According to optB86b-vdW, Cs₂MgPbSe₂S₂ in C2 has a unit cell volume of 503.6 Å³ and a number of atoms in the cell of 16.
At the DFT-PBEsol level, Pb3ZrTi2O9 in P4mm shows a unit cell volume (15 atoms) of 196.8 Å³ and a volume per atom of 13.12 Å³.
According to DFT (r2SCAN), CaPb4(PO4)3(OH) in P63 has a unit cell volume of 611.6 Å³ and a number of formula units Z of 2.
At the r2SCAN+U level, Na3Cr3GeO8 in R-3m shows a volume of the unit cell (hexagonal axes, Z = 3) of 485.5 Å³.
At the SevenNet-l3i5+D3(BJ) (machine-learned potential) level, LaCuF₆ in R3̄m shows a cell volume (hexagonal axes, 24 atoms) of 289.3 Å³.
At the hybrid DFT (HSE06) level, Rb₁₂SiTe₃F₁₀ in Im3̄m shows a unit cell volume of 1403 Å³, a number of atoms in the cell of 52 and a volume per atom of 26.98 Å³.
At the DFT (r2SCAN) level, Be3P2 in I-42d shows a unit cell volume of 263.0 Å³ and a number of formula units Z of 4.
At the PET-OMat-S (machine-learned potential) level, Ti5S4 in I4/m shows a cell volume of 298.3 Å³ and a number of formula units Z of 2.
According to DFT-PBE, In3AsSb2 in I-4m2 has a unit cell volume (12 atoms) of 412.6 Å³.
According to DFT (r2SCAN), Y₃Mg₃RhPdCu in P6̄ has a cell volume of 190.1 Å³, a number of formula units Z of 1 and a volume per atom of 21.12 Å³.
According to MS2, Sn₂Si₄C₅Ge in Pm has a cell volume (Z = 1) of 157.7 Å³.
At the DFT (r2SCAN) level, AuIn in P6₃/mmc shows a unit-cell volume (4 atoms) of 89.36 Å³ and a volume per atom of 22.34 Å³.
According to DFT (r2SCAN), Cu2AsP3 in P-1 has a unit cell volume of 202.0 Å³, a number of atoms in the cell of 12 and a volume per atom of 16.83 Å³.
According to DFT (r2SCAN), CaLaNi₂S₆ in Fm3̄m has a unit cell volume of 744.8 Å³ and a number of atoms in the cell of 40.
At the r2SCAN+U level, MgV₂O₄ in P2₁/c shows a volume of the unit cell (Z = 2) of 143.6 Å³.
At the r2SCAN-L level, HgBe₃S₂Se₂ in Cmm2 shows a cell volume V (Z = 2) of 297.0 Å³ and a volume per atom of 18.57 Å³.